DFT results

| Crystal | Symmetry | Case | Functional | Remark | Result |
|---|---|---|---|---|---|
| CeKCsF6 | P-31c | - | r2SCAN shifted to the HSE06 gap | - | refractive index for 589 nm light polarised normal to the c axis 1.44; index of refraction along c at a wavelength of 589 nm 1.41 |
| wurtzite AlN | - | silicon-for-nitrogen substitution | hybrid DFT (HSE06) | further charges may be stable | FWHM at 300 K of the luminescence from hole capture by a centre of charge -1 0.57 eV |
| NpBeBaS4 | P21/m | - | DFT (r2SCAN) | - | absolute value of the nuclear quadrupole coupling constant of beryllium 0.032 MHz; highest zero-field quadrupole resonance frequency of the Be nuclei 0.017 MHz |
| Ag12Zn2Ga5 | C2/m | - | DFT (r2SCAN) | - | ⟨V_Bader⟩(Ag) 18.0 Å3; ⟨V_Bader⟩(Zn) 13.6 Å3; ⟨V_Bader⟩(Ga) 16.2 Å3 |
| HfRuCuSi2 | I-4m2 | +1.5% biaxial strain in the (001) plane | DFT (PBEsol) | - | wavenumber of the lowest-lying optical phonon at the Brillouin zone centre (negative if imaginary) 113.0 cm-1 |
| Al17O21N3 | P1 | nitrogen interstitial | r2SCAN with HSE06 band edges | further charges may be stable | number of unpaired spins in charge state +3 0.00; number of unpaired spins in charge state +2 1; number of unpaired spins in charge state +1 0.00; number of unpaired spins in charge state 0 1; number of unpaired spins in charge state -1 0.00; number of unpaired spins in charge state -3 0.00 |
| YPd | Pnma | - | rVV10 | - | density of states within about 0.2 eV of the Fermi energy 0.667 states/eV per atom |
| RhLuBa2O6 | Fm-3m | - | hybrid DFT (HSE06) | - | calculated E_g (direct) 1.31 eV |
| rutile SnO2 | P42/mnm | tin interstitial, growth conditions giving the lowest defect formation energy | r2SCAN with HSE06 band edges | further charges may be stable | formation energy at the VBM for charge state +4 -4.90 eV; formation energy at the VBM for charge state +3 -2.42 eV; formation energy at the VBM for charge state +1 3.02 eV; formation energy at the VBM for charge state 0 5.83 eV |
| C11H20As2O3 | P1 | - | DD-r2SCANH | - | calculated lowest direct bandgap 6.018 eV |
| YbO2 | C2/m | - | DFT (r2SCAN) | - | energy above hull (E_hull) 21 meV/atom; cohesive energy E_c 5.44 eV per atom; D_calc 9.30 g/cc; heat of formation with spin-orbit effects included -2.912 eV per atom |
| HoAl3(BO3)4 | R32 | - | DFT (r2SCAN) | - | energy separation ΔE to the next valence band 0.01 eV |
| GeSi11C2 | R3m | -2.4% uniaxial strain along [0001], other dimensions held | SevenNet-0 (machine-learned potential) | - | wavenumber of the lowest-lying optical phonon at the Brillouin zone centre (negative if imaginary) 51.52 cm-1 |
| ZnAgYLa | P4mm | - | DFT (PBEsol) | - | ρ_0λ averaged over transport directions 16.31 10⁻¹⁶ Ω m²; (ρλ)_ab 15.89 10⁻¹⁶ Ω m²; c-axis resistivity scaling figure of merit (ρ_0λ) 17.23 10⁻¹⁶ Ω m²; Poisson's ratio from the Hill-averaged bulk and shear moduli 0.329; longitudinal acoustic velocity (polycrystalline average) 3.689 km s⁻¹; transverse acoustic velocity v_T in polycrystalline form 1.861 km s⁻¹ |
| Ir2Si | P-62m | - | PET-OMat-S (machine-learned potential) | - | elastic stiffness constant C11 229.6 GPa; elastic stiffness constant C12 352.8 GPa; elastic stiffness constant C13 175.4 GPa; elastic stiffness constant C33 326.6 GPa; elastic stiffness constant C44 105.7 GPa |
| In2Hf | Pnma | - | DFT (r2SCAN) | - | plasma frequency 4.19 eV; root-mean-square Fermi velocity 6.80 ×10⁵ m/s; bulk resistivity × electron mean free path 20.7 ×10⁻¹⁶ Ω m²; lowest Drude plasma frequency 3.83 eV; largest principal value of ω_p 4.63 eV; product of resistivity and electron mean free path along the most favourable axis 14.7 ×10⁻¹⁶ Ω m² |